{"compound": "Ta2NbV", "space_group": "No. 123", "method": "r2SCAN", "tantalum 5d density of states at the Fermi energy per eV per tantalum atom": 1.00, "niobium 4d density of states at the Fermi energy per eV per niobium atom": 0.98, "vanadium 3d density of states at the Fermi energy per eV per vanadium atom": 1.25}